DFT results

When Pd₅Sn₂ [P4/mmm] is calculated with MACE-MPA-0 (machine-learned potential), the volume of the conventional unit cell is 125.3 Å³ and the number of formula units Z is 1. When CsInSb₄ [C2] is calculated with r²SCAN+rVV10, the volume of the conventional unit cell (12 atoms) is 482.6 Å³ and the volume per atom is 40.22 Å³. When Cu₂NaPSe₄ [I4̄2m] is calculated with DFT-r2SCAN, the volume of the conventional unit cell (Z = 2) is 357.6 Å³ and the volume per atom is 22.35 Å³. When GeSi₄Sn [Imm2] is calculated with DFT (LDA), the volume of the conventional unit cell is 266.0 Å³, the number of atoms in the cell is 12 and the volume per atom is 22.16 Å³. We ran DFT-PBEsol on Mg₂PtSi [P6₃/mmc] and found that its volume of the conventional unit cell is 134.0 Å³ and its number of formula units Z is 2. When Gd₂Mg₃Ni₂ [Cmmm] is calculated with PET-OMat-S (machine-learned potential), the volume of the conventional unit cell is 309.0 Å³ and the number of formula units Z is 2. We ran PET-OMat-S (machine-learned potential) on Cu₄GeSi₃Zr₄ [Pm] and found that its volume of the conventional unit cell is 188.9 Å³, its number of atoms in the cell is 12 and its volume per atom is 15.74 Å³. We ran DFT-r2SCAN on α-CdIn₂Se₄ and found that its volume of the conventional unit cell is 205.4 Å³, its number of formula units Z is 1 and its volume per atom is 29.34 Å³. We ran HSE06+D3 on Be₃S₂Se [C2/m] and found that its volume of the conventional unit cell (24 atoms) is 401.2 Å³. When Sc4MoN4 [I4/mmm] is calculated with DFT-r2SCAN, the volume of the conventional unit cell is 219.1 Å³ and the number of formula units Z is 2. We ran DFT-r2SCAN on As₂CaIr₂ [P4/nmm] and found that its volume of the conventional unit cell is 180.0 Å³ and its number of atoms in the cell is 10. When Cl₆CrNi [R3] is calculated with rev-vdW-DF2 (remark: not the ground state), the volume of the conventional unit cell (hexagonal axes) is 505.7 Å³, the number of atoms in the cell is 24 and the volume per atom is 21.07 Å³. When MoNP₃W [Cm] is calculated with PET-MAD-S 1.6 (machine-learned potential), the volume of the conventional unit cell (Z = 2) is 161.6 Å³ and the volume per atom is 13.46 Å³. We ran DFT-r2SCAN on NbTa₂ [I4/mmm] and found that its volume of the conventional unit cell is 108.1 Å³ and its number of atoms in the cell is 6. When BeCs₂P₂Rb₂ [R3̄m] is calculated with BEEF-vdW, the volume of the conventional unit cell (hexagonal axes) is 847.3 Å³ and the number of atoms in the cell is 21. When GeTe₈Ti₃ [P2] is calculated with DFT-PBEsol, the volume of the conventional unit cell is 320.8 Å³ and the number of formula units Z is 1. We ran r²SCAN+D3 on Ge₃Zr₅ [P6₃/mcm] and found that its volume of the conventional unit cell (16 atoms) is 312.8 Å³. When Cu₂LaSn₂ [P4/nmm] is calculated with PET-MAD-S 1.6 (machine-learned potential), the volume of the conventional unit cell (10 atoms) is 213.3 Å³. We ran DFT-r2SCAN on Mg2Ge3O8 [C2/m] and found that its volume of the conventional unit cell is 266.2 Å³, its number of atoms in the cell is 26 and its volume per atom is 10.24 Å³. When Ba₂Se₃Zn [Pnma] is calculated with DFT-r2SCAN, the volume of the conventional unit cell (Z = 4) is 721.9 Å³. We ran DFT-PBEsol on Al₂In₃P₂Sb₃ [C2/m] and found that its volume of the conventional unit cell is 453.4 Å³ and its number of formula units Z is 2. When As₂Ga₅P₃ [C2] is calculated with GFN1-xTB (tight binding), the volume of the conventional unit cell is 460.4 Å³ and the number of atoms in the cell is 20. When AuEu₂Ge₄Pd₃ [P4̄m2] is calculated with DFT-r2SCAN, the volume of the conventional unit cell is 195.3 Å³ and the number of atoms in the cell is 10. We ran DFT-r2SCAN on O₃W [Fd3̄m] and found that its volume of the conventional unit cell (64 atoms) is 1076 Å³. When Cl₆CuInK [C2] is calculated with r²SCAN+rVV10, the volume of the conventional unit cell (18 atoms) is 481.7 Å³. We ran BLYP on IrO₂ [P4₂/mnm] and found that its volume of the conventional unit cell is 67.62 Å³, its number of formula units Z is 2 and its volume per atom is 11.27 Å³. We ran r²SCAN+D4 on CaF₁₂Sb₂ [C2] and found that its volume of the conventional unit cell (30 atoms) is 433.6 Å³ and its volume per atom is 14.45 Å³. We ran DFT-r2SCAN on C₄RbSe₈Ta₈ [P3m1] and found that its volume of the conventional unit cell (Z = 1) is 448.4 Å³. We ran PBE+D3(BJ) on AsIn₂P [P3m1] and found that its volume of the conventional unit cell is 107.6 Å³ and its number of formula units Z is 1. We ran r²SCAN+U on CoO₅Te₂ [Pnma] and found that its volume of the conventional unit cell is 943.4 Å³ and its number of formula units Z is 8. We ran DFT-r2SCAN on skutterudite-type NiSb₃ and found that its volume of the conventional unit cell is 775.4 Å³, its number of atoms in the cell is 32 and its volume per atom is 24.23 Å³. We ran DFT-HSE06 on AgNaSc₂Te₄ [Ima2] and found that its volume of the conventional unit cell (Z = 4) is 887.2 Å³.